Simulation summary

Sc2Te3 in R-3c was studied in r²SCAN, where its cell volume (hexagonal axes) equals 915.6 Å³ and its number of atoms in the cell equals 30.
Y3V2N6 in I4/mmm was studied in r²SCAN, where its cell volume equals 268.4 Å³ and its number of atoms in the cell equals 22.
Within GGA-PBEsol, Ga2AlAs2N in Pm is found to have a cell volume (12 atoms) of 216.3 Å³.
Within r²SCAN, Ti2CN in P4/mmm is found to have a cell volume of 39.27 Å³ and a number of atoms in the cell of 4.
Within r²SCAN, Pt7Ge3Si in P-6m2 is found to have a cell volume (11 atoms) of 177.1 Å³.
Within GGA-PBEsol, SnPb3Ge4 in Pmm2 is found to have a cell volume (8 atoms) of 245.2 Å³.
Within PET-OMAD-S (machine-learned potential), w-AlN is found to have a cell volume (4 atoms) of 41.86 Å³ and a volume per atom of 10.47 Å³.
TaFeC in P4/nmm was studied in r²SCAN, where its cell volume (6 atoms) equals 69.72 Å³ and its volume per atom equals 11.62 Å³.
Within r²SCAN, LuAuOS in Cmme is found to have a cell volume of 272.8 Å³, a number of formula units Z of 4 and a volume per atom of 17.05 Å³.
Within r²SCAN, Ti4Ni3Zn2 in C2/m is found to have a cell volume of 246.2 Å³ and a number of formula units Z of 2.
Within HSE06+D3, CoCO3 in R-3c (remark: D3 may have made this false) is found to have a cell volume (hexagonal axes, 30 atoms) of 276.6 Å³ and a volume per atom of 9.220 Å³.
Ti4RhIr in C2/m was studied in r²SCAN, where its cell volume equals 182.8 Å³ and its number of formula units Z equals 2.
Within PET-OMAD-S (machine-learned potential), MnP-type PdSi in Pnma is found to have a cell volume (8 atoms) of 116.2 Å³.
wurtzite GaP in P63mc was studied in GGA-PBE, where its cell volume (4 atoms) equals 83.45 Å³.
Within HSE, Ta2Pt2GaAl in Pmmn is found to have a cell volume of 188.9 Å³, a number of formula units Z of 2 and a volume per atom of 15.74 Å³.
LaNi2Al5 in Immm was studied in r²SCAN, where its cell volume equals 272.0 Å³ and its number of atoms in the cell equals 16.